First-principles data

Sc2O2(SeO3) (P21/c, monoclinic), T = 600 K / DFT (r2SCAN) / lattice thermal conductivity (a) 2.0 W/(m K) / lattice thermal conductivity (b) 2.3 W/(m K) / lattice thermal conductivity (c) 2.0 W/(m K)